Computed values

Au2SbI (space group C2/m) by r2SCAN+rVV10 => density 9.01 g/cm^3, ΔE vs. competing phases 109 meV per atom, cohesion energy 3.00 eV per atom, total density of states (TDOS) at E_F 0.32 per eV per atom
YAgOTe (space group P4/nmm, #129), at 300 K by r2SCAN => ω at 50% κ_ph accumulation (100 nm grains) 138 cm-1, ω at 90% κ_ph accumulation (100 nm grains) 416 cm-1
L10 NiPt, +2.4% biaxial strain in the (100) plane by EAM (force field) => strain energy E_s 11.74 meV per atom, average in-plane stress (σ_xx + σ_yy)/2 (tensile > 0) 6.232 GPa
Cu4SnSb (space group F-43m) by r2SCAN => Fermi-level density of states 0.28 per eV per atom
amorphous Ba34Ti7Te59 oxide by r2SCAN+rVV10 (remark: a learned potential made the glass; this method failed its lab check; its conductivities tend to be low) => Allen-Feldman thermal conductivity at 300 K 0.398 W m-1 K-1, coefficient of thermal diffusivity at 300 K 0.218 mm²/s
SrPdIn (space group P-62m, #189) by MS0 => ΔH_f -0.66 eV per atom
CrTi2S6 (space group C2/m, #12), at 600 K by r2SCAN+rVV10 (remark: metallic, and in good metals electrons carry most of the heat; the lattice part leaves out scattering by electrons, so may be too high) => lattice thermal conductivity along the a axis within a single 100 nm grain 2.3 W m-1 K-1, b-axis lattice thermal conductivity of a single 100 nm grain 5.2 W m-1 K-1, phonon thermal conductivity in the c direction inside one 100 nm grain 1.9 W m-1 K-1
ordered Hf0.75Zr0.125Ti0.125 (space group Amm2, #38) by r2SCAN => volume-normalized absorption cross section of a small nanosphere in water (400–700 nm) 12 μm²/μm³, volume-normalized absorption cross section of a small nanosphere in water (700–1350 nm) 4.2 μm²/μm³
Y4Si2O7S3 (space group I4_1/amd, #141), V_{Si} by HSE06 => (2-/4-) thermodynamic transition level above the valence band edge 1.77 eV, (2-/4-) thermodynamic transition level below the conduction band edge 1.76 eV
Pm-3m CoAl(110) on P63mc CdSe(11-20) by r2SCAN+rVV10 with HSE06 band edges (remark: this method failed a lab check: a barrier's change between two metals on one substrate) => φ_Bn -0.06 eV, φ_Bp 1.52 eV
Na3Sc3NpSe8 (space group R-3m) by HSE06 => computed E_g 2.22 eV
CsAgO(110) deposited on ZnGeN2(010) by r2SCAN+rVV10 => work of separation 0.73 J/m^2, d_min (film–substrate) 1.76 Å, interfacial dipole shift -2.86 eV
MgAl10O16 (space group R3m, #160), at 300 K by r2SCAN => heat-carrier mean free path (median) 100 nm, v_median of heat-carrying phonons 5.8 km s⁻¹, median τ of heat-carrying phonons 14 ps
Mn2O(PO4) (space group Pnma) by r2SCAN+U => distance to the convex hull 4 meV per atom, density 3.82 g/cm^3
monoclinic HfO2 (space group P21/c), Lu on Hf's site next to S on O's site by PBE0 (remark: Lu_Hf–S_O(+7) may not be converged; the host may rearrange around Lu_Hf–S_O(+5); Lu_Hf–S_O(+5) may not be converged; a level of Lu_Hf–S_O may be missing) => (7+/5+) thermodynamic transition level above the valence band edge 0.85 eV
Cu3SnO5 (space group Pna2_1, #33) by r2SCAN+U => cell volume per atom 11.0 Å^3/atom